{"formula": "WO8P2", "sg": "Pnma", "xc": "r2SCAN", "distance to the next valence band [eV]": 0.00}
{"formula": "PtNiVNb", "sg": "Pmmm", "xc": "r2SCAN", "permittivity at 633 nm (ε1)": -12, "permittivity at 633 nm (ε2)": 30}